Within DFT-r2SCAN, rhombohedral Bi2CaLi4 in R-3m is found to have a density-of-states mass of conduction electrons of 1.2 m_e, a NC (300 K) of 3.2e+19 cm⁻³, an energy separation between the two lowest conduction bands of 0.66 eV, a hole effective mass mp* of 0.35 m_e, a DOS effective mass m*_DOS (holes) of 0.78 m_e and an effective DOS Nv (T = 300 K) of 1.7e+19 cm⁻³.

Within AM05, tetragonal VGaO4 in I4_1/amd (remark: doubtful: it includes the strain energy of another functional's geometry) is found to have a formation enthalpy of -1.98 eV/atom.